Calculated properties

1. tetragonal HfZrSr2O6 [No. 124]: MACE-MPA-0+D3(BJ) (machine-learned potential) unit cell volume 278.6 Å³, number of formula units Z 2
2. tetragonal ordered Al0.5Ga0.5Ni3 [No. 123]: r2SCAN unit cell volume (8 atoms) 88.18 Å³
3. hexagonal CuPaSi [No. 194]: r2SCAN unit cell volume (Z = 2) 109.4 Å³
4. Pd5NiGeSi2 [Amm2]: r2SCAN+rVV10 unit cell volume 248.6 Å³, number of formula units Z 2, volume per atom 13.81 Å³